Nb2TiC3 (space group C2/m) | r2SCAN meta-GGA | absorption of a small sphere in water (400 to 700 nm): 13 μm²/μm³ | absorption of a small sphere in water (700 to 1350 nm): 10 μm²/μm³
C12H11ClN2O (space group P2_1) | r²SCAN+rVV10 | formation energy: -0.10 eV per atom
amorphous Y93Hf7 oxide | r²SCAN+rVV10 (remark: a learned potential made the glass) | Cahill-Pohl minimum thermal conductivity at 300 K: 0.93 W/(m K) | Cahill-Pohl minimum thermal conductivity at high temperature: 1.1 W/(m K) | longitudinal speed of sound: 5.48 km/s | transverse speed of sound: 2.82 km/s
FeVHf (space group Amm2) | r2SCAN meta-GGA | magnetisation: 0.21 T | spin polarisation at Fermi level: 32 %
BiAcK2Te4 (space group P2/m) | r²SCAN shifted to the HSE06 gap+SOC | calculated onset above band gap: 0.30 eV | onset of direct absorption at 10 per μm: 1.94 eV | direct absorption at 589 nm: 20 per μm | efficiency of an ideal solar cell 0.5 μm thick by direct absorption: 23.8 %
BaGa2SiS6 (space group P1), holes | HSE06+SOC | highest power factor over relaxation time (300 K): 20 ×10¹⁰ W/(m K² s) | highest power factor over relaxation time (600 K): 28 ×10¹⁰ W/(m K² s) | highest power factor over relaxation time (900 K): 30 ×10¹⁰ W/(m K² s)
TiIrAl (space group P-62m) | r2SCAN meta-GGA | interband ε2 (0.5 eV): 11 | interband ε2 (0.75 eV): 14 | interband ε2 (1 eV): 20 | interband ε2 (1.25 eV): 31 | interband ε2 (1.5 eV): 28 | interband ε2 (2 eV): 27
Al2ZnAu2Ca (space group P-3m1) | r2SCAN meta-GGA | states at Fermi level with spin-orbit coupling: 0.28 per eV per atom
Cu3PSe3S (space group Cm) | r²SCAN+SOC (remark: The undoped crystal's own electrons and holes change the coefficient by 10 μV/K or more up to 10¹⁹ per cm³ at 600 K and up to 10²⁰ at 900 K, and the second set's often at heavier doping and lower temperature too. Those values, of which some even have their sign reversed, hang on the gap, and on giving electrons and holes the same relaxation time. r2SCAN usually makes a gap too narrow. HSE06 gives these bands a gap of 1.10 eV) | undoped conductivity over relaxation time (best conducting, 300 K): 0.00062 ×10¹⁸ per Ω m s | undoped conductivity over relaxation time (best conducting, 600 K): 0.11 ×10¹⁸ per Ω m s | undoped conductivity over relaxation time (best conducting, 900 K): 0.87 ×10¹⁸ per Ω m s | undoped conductivity over relaxation time (second, 300 K): 0.00047 ×10¹⁸ per Ω m s | undoped conductivity over relaxation time (second, 600 K): 0.10 ×10¹⁸ per Ω m s | undoped conductivity over relaxation time (second, 900 K): 0.86 ×10¹⁸ per Ω m s
K2ReI2Cl4 (space group I4/mmm) | r²SCAN+rVV10 shifted to the HSE06 gap | refractive index at long wavelengths: 1.97 | electronic permittivity: 3.87 | refractive index at 589 nm: 2.07 | birefringence at long wavelengths: 0.168 | birefringence at 589 nm: 0.224 | Abbe number: 11
Zn6Cu2Pt (space group P-3m1) | r2SCAN meta-GGA | field gradient Vzz (Cu): -0.21 ×10²¹ V/m² | field gradient's asymmetry (Cu): 0.00 | quadrupole coupling size (Cu): 1.10 MHz | highest NQR line (Cu): 0.549 MHz
NbSnScO6 (space group P4_2nm) | r2SCAN meta-GGA (remark: signs depend on the cell's orientation) | second-harmonic coefficient (d33): -3.10 pm/V | second-harmonic coefficient (d31): -1.96 pm/V
Ni3CrAs4 (space group P2/m) | r2SCAN meta-GGA | elastic constant (C46): -1.7 GPa
FeLi2O3 (space group C2/m) | r²SCANh | calculated band gap: 2.15 eV
ordered In0.25Ga0.25Al0.5P0.75As0.25 (space group Cm) | r2SCAN meta-GGA | lowest optical phonon at the zone centre (negative if imaginary): 96.98 cm⁻¹ | mean electronic relative permittivity: 8.702 | long-wavelength refractive index (mean over directions): 2.950
Au2LaO4 (space group I4_1/a) | r2SCAN meta-GGA | magnetic moment: 0.00 μB per atom